Calculated properties

Crystal; Symmetry; Theory; Calculated TASK band gap indirectness (E_dir − Eg) [eV]
CsLuO2; No. 166; TASK; 0.31
Li2Si2S5; I-4; TASK; 0.05
SrOBr2; R3m; TASK; 0.34